## scheelite-type DyNbO4, V_O
DD-RSH-CAM results
remark: further charges may be stable; 4f levels left out
(2+/+) double donor level above the valence band: 3.90 eV
(2+/+) double donor level below the conduction band: 2.72 eV
(+/0) donor level above the valence band: 4.82 eV
donor ionization energy (+/0): 1.80 eV

## ScO2 (C2/m), +1.5% uniaxial strain along [100]
HSE results
softest optical mode frequency at q = 0 (negative if unstable): 203.6 cm^-1

## Bi3Ga5O12 (Ia-3d)
r²SCAN results
Pugh's ratio B/G: 2.27
longitudinal speed of sound: 5.73 km s⁻¹
shear wave velocity: 3.02 km s⁻¹
mean sound velocity vm: 3.37 km s⁻¹
TD: 435 K
lower limit of lattice thermal conductivity: 1.2 W/(m·K)

## Rb2Os3TaO12 (R-3m, No. 166)
r²SCAN results
E_hull: 18 meV per atom
cohesion energy: 5.47 eV per atom
crystal density: 6.96 g/cc
formation energy with SOC: -1.709 eV per atom

## Cs2AgPdCl5 (P4/mmm, No. 123)
r²SCAN+rVV10 results
ΔHf: -1.49 eV per atom

## pyrite-type PbO2
SevenNet-l3i5 (machine-learned potential) results
ΔHf: -0.79 eV per atom
experimental value: PbO2 (plattnerite, P42/mnm): formation enthalpy = -277.4 kJ/mol (298.15 K)

## AuGeP (Cc, No. 9)
the learned potential PET-MAD, at its own relaxed structure and not DFT's results
MLIP-relaxed volume: 20.17 A^3/atom
formation energy ΔEf with structures relaxed and evaluated by a machine-learned interatomic potential: -0.141 eV per atom
machine-learned force field energy above the hull of competing phases at MLFF-optimised geometries: -36 meV per atom

## Y2Te4O11 (C2/c, No. 15)
r²SCANh results
magnetic moment: 0.00 μB per atom

## Au6InO8Cl (Fm-3m, No. 225)
r²SCAN results
lightness in the CIE L*a*b* color space: 48
a* coordinate in CIELAB color space: 2
CIE 1976 b* coordinate: -20
C*ab: 20

## MoSeTe (Cm), -1.5% biaxial strain in the (100) plane
rev-vdW-DF2 results
ΔE vs. the undeformed cell: 6.072 meV per atom
half-trace of the in-plane stress tensor (compression negative): -2.792 GPa

## Zr5CS5 (C2/m, No. 12)
r²SCAN results
R at λ = 450 nm: 23 %
R at λ = 550 nm: 51 %
R at λ = 633 nm: 60 %
R at λ = 650 nm: 61 %

## Mn2Ni4Zn3 (P-3m1, No. 164)
r²SCAN results
magnetic moment: 1.03 μB per atom